DFT results

Crystal	Symmetry	Theory	Permittivity at 633 nm (ε1)	Permittivity at 633 nm (ε2)
Ba₂SrCaAu	P4/mmm	r2SCAN	-8.4	4.5